DFT results

Compound & Symmetry & System & Functional & Remark & Surface energy [J/m2] \\
\hline
TiMo2Ga2 & P4/mbm & (100) surface, 10.0 Å film & LDA & doubtful: it includes the strain energy of another functional's geometry & 2.99 \\
tetragonal BaHg$_2$Sn$_2$(100) & #129 & - & r2SCAN & - & 0.50 \\
hexagonal InSnSr(10-14) & #194 & outermost layer In, subsurface Sn, Sn, In and 4 Sr & r2SCAN & - & 0.54 \\
rhombohedral ordered InP$_{0.6}$As$_{0.4}$(11-20) & #166 & t$_{film}$ = 3.9 Å & HSE06 & doubtful: it includes the strain energy of another functional's geometry & 0.43 \\
LiZr2N3 & Cmcm & (130) surface & r2SCAN & - & 1.28 \\
CBr3F & Pnma & (010) surface & r2SCAN+rVV10 & - & 0.11 \\
cubic AgO$_3$Sb(110) & #216 & - & r2SCAN & - & 1.34 \\
NaCl-type SbTh(110) & - & outermost layer SbTh, subsurface SbTh & r2SCAN+rVV10 & - & 1.37 \\